| formula | space group | system | theory | result |
|---|---|---|---|---|
| TiZrSe | No. 129 | - | r2SCAN meta-GGA | convex hull distance ΔE<sub>hull</sub> 67 meV per atom; cohesive energy 5.27 eV atom⁻¹; D(E<sub>F</sub>) 0.47 per eV per atom; unrenormalised electronic heat capacity coefficient 3.30 mJ/(mol K²); crystal density 6.06 g/cc |
| Nb<sub>2</sub>CuS<sub>5</sub>O | No. 1 | - | PBEsol+DMFT | linear specific heat coefficient γ 5.940 mJ/(mol K²) |
| RhCo<sub>2</sub>ScB | No. 123 | - | r2SCAN meta-GGA | convex hull distance ΔE<sub>hull</sub> 118 meV per atom; cohesive energy 5.48 eV atom⁻¹; D(E<sub>F</sub>) 0.31 per eV per atom; unrenormalised electronic heat capacity coefficient 3.65 mJ/(mol K²); crystal density 7.45 g/cc |
| Ir<sub>4</sub>Sr<sub>3</sub>Si<sub>4</sub> | No. 71 | - | r2SCAN meta-GGA | convex hull distance ΔE<sub>hull</sub> 82 meV per atom; cohesive energy 5.58 eV atom⁻¹; D(E<sub>F</sub>) 0.33 per eV per atom; unrenormalised electronic heat capacity coefficient 8.5 mJ/(mol K²); crystal density 8.71 g/cc; spin-orbit-corrected formation energy per atom -0.782 eV atom⁻¹ |
| TiCe<sub>3</sub>Rb<sub>3</sub>S<sub>8</sub> | No. 166 | - | r2SCAN+rVV10 | convex hull distance ΔE<sub>hull</sub> 67 meV per atom; cohesive energy 4.96 eV atom⁻¹; D(E<sub>F</sub>) 0.65 per eV per atom; unrenormalised electronic heat capacity coefficient 22.9 mJ/(mol K²); crystal density 3.69 g/cc |
| Ti<sub>3</sub>Te<sub>2</sub> | No. 139 | in the unit cell of Hf<sub>3</sub>Te<sub>2</sub> | PBEsol+DMFT | linear specific heat coefficient γ 15.450 mJ/(mol K²) |
| Ru5Pt4 | I4/mmm | - | PBEsol+DMFT | linear specific heat coefficient γ 21.699 mJ/(mol K²) |
| IrNiW<sub>2</sub> | No. 47 | - | r2SCAN meta-GGA | convex hull distance ΔE<sub>hull</sub> 92 meV per atom; cohesive energy 7.02 eV atom⁻¹; D(E<sub>F</sub>) 0.63 per eV per atom; unrenormalised electronic heat capacity coefficient 5.92 mJ/(mol K²); crystal density 18.24 g/cc; spin-orbit-corrected formation energy per atom -0.082 eV atom⁻¹ |